Calculated properties

alpha-Zr2O(PO4)2 by r²SCAN shifted to the HSE06 gap → n(589 nm) at 61° from the a axis 1.77, n (λ = 589 nm, E at 19° to c) 1.78, refractive index at 589 nm for light polarized along b 1.79
BaN2 (P42/mnm) by r2SCAN → density ρ 4.57 g cm⁻³, cohesive energy 4.49 eV/atom
VO(AsO4) (Pnma) by r2SCAN → electron m* (∥ c) 5.1 mₑ, electron effective mass along b 6.0 mₑ, me* along a 7.3 mₑ
NaEr(SO4)2 (P21/m), at 300 K by r2SCAN → κ-weighted median phonon group velocity for transport along the most conductive direction 1.8 km/s, median relaxation time of heat-carrying phonons along the highest-κ direction 5.3 ps
Sr3NiAl3Ge2 (P31m), neutral Al_i center, 27-atom host supercell, chemical potentials taken from the elemental phases by rev-vdW-DF2 → energy of formation 0.18 eV
wolframite-type ScNbO4 (P2/c), +1% uniaxial strain along [001] by r2SCAN → average volume per atom 11.7 A^3/atom
hexagonal MoP (10-10)/orthorhombic CaSc2O4 (001) junction by r²SCAN+rVV10 (remark: this method failed a lab check: work of separation) → ideal work of separation (W_sep) 1.38 J/m2
Ti3Te (Pm-3n), uniaxial ε_[001] = +2%, ε⊥ = 0 by r²SCAN+SOC → D(E) averaged from about 0.2 eV below to about 0.2 eV above EF 1.445 states/eV per atom, energy relative to the unstrained structure 4.677 meV atom⁻¹, applied uniaxial stress (σ > 0 for tension) 3.980 GPa
KGe2Se4 (Cm) by r²SCAN+rVV10 shifted to the HSE06 gap → n(589 nm) at 31° from the a axis 2.61, n (λ = 589 nm, E at 25° to c) 2.69, refractive index at 589 nm for light polarized along b 2.77
Cs2PaS3 (Cmcm) by r²SCAN+rVV10 → Pa magnetic moment 0.74 μ_B
tin(II) oxysulfate (P-421c, tetragonal), substitutional Nd impurity at the Sn site, site 8e at 0.01 0.16 0.13 by r²SCAN with HSE06 band edges → number of unpaired electrons outside 4f shells in charge state +1 0.00, number of unpaired electrons outside 4f shells in charge state 0 1, number of unpaired electrons outside 4f shells in charge state -3 0.00
AgAuSe (P21) by r²SCAN+rVV10 → shear modulus 15.2 GPa, Young's modulus 40.3 GPa, negative ratio of transverse to axial strain 0.32, density ρ 9.39 g cm⁻³, bulk modulus under hydrostatic loading 32.5 GPa, Ranganathan–Ostoja-Starzewski anisotropy index 2.8